Computed values

LDA gives Ti4PdAg3 (P4/mmm) (using the Sc4PdAg3 cell parameters) a magnetic moment of 0.17 μB/atom.
PBEsol gives LaAgSb (P-6m2) (remark: without LO-TO splitting) a highest zone-center phonon of 191 cm-1.
HSE06 predicts that Bi2O2S (Pnnm) has a calculated least direct gap of 2.04 eV.
r2SCAN gives Pt5Au (P4/mmm) (ε_biax = +2.4% in the (001) plane) (remark: doubtful) an energy relative to the unstrained cell of 7.465 meV/atom.
r2SCAN+rVV10 gives ThCo (P63/mmc) a calculated band gap of 0.00 eV.
r2SCAN+rVV10 predicts that the TaB2(10-11)/cubic BN(110) interface (remark: this method failed a lab check: work of separation) has a work of separation of 1.29 J/m².
a dielectric-dependent hybrid + spin-orbit coupling predicts that the β-Ga2O3–β-In0.5Al1.5O3 heterointerface, pseudomorphic on β-Ga2O3(−201) (remark: this method failed a lab check: barrier for holes) has a hole barrier from the first layer into the second of 0.047 eV.
mBEEF predicts that LaYIr4 (F-43m) has a calculated band gap of 0.00 eV.